First-principles data

* In4Al2Sb3As3 [P-4m2, tetragonal], (001) in-plane biaxial strain of -2.4%: r2SCAN perpendicular strain ε⊥ along the (001) normal 2.433 %
* AgPd5Se8 [F-43m]: r2SCAN real dielectric function ε1(633 nm) 0.10, ε2 at 633 nm 18
* MgPd2Au3 [P-1]: r2SCAN ωp 6.00 eV, root mean square (RMS) electron velocity on the Fermi surface 8.64 ×10⁵ m/s, ρ0λ product 12.3 ×10⁻¹⁶ Ω m², smallest intraband plasma frequency 5.50 eV, ħω_p (max) 6.46 eV, product of bulk resistivity and mean free path (ρ0λ) along the optimal axis 11.0 ×10⁻¹⁶ Ω m²
* Mg8Pd2Al [C2/m, monoclinic]: r2SCAN interband imaginary permittivity ε″ at 3 eV 3.7, interband imaginary permittivity ε″ at 5 eV 2.0
* Zr2Ni2Zn3 [C2/m, monoclinic]: r2SCAN reflectivity at 450 nm 51 %, reflectivity at 550 nm 50 %, reflectivity at 633 nm 55 %, reflectivity at 650 nm 56 %
* CuInZrSe3 [Cmcm, orthorhombic], indium-on-copper antisite defect, growth conditions most conducive to defect formation: r2SCAN with HSE06 band edges (remark: further charges may be stable) formation energy (charge +2, Fermi level at VBM) 0.03 eV, formation energy (charge +1, Fermi level at VBM) 0.80 eV, formation energy (charge 0, Fermi level at VBM) 1.59 eV
* MnRh4Ir [Cmmm, orthorhombic]: r2SCAN average Bader charge of Mn 0.94 e, average Bader charge of Rh -0.12 e, average Bader charge of Ir -0.47 e
* Sc2AgSn3 [C2/c, monoclinic]: r2SCAN real dielectric function ε1(633 nm) -3.0, ε2 at 633 nm 27